Computed values

- NaLiTaNbS6 (R3, #146): PET-OMat-S (machine-learned potential) conventional cell volume (hexagonal axes) 632.5 Å³, number of formula units Z 3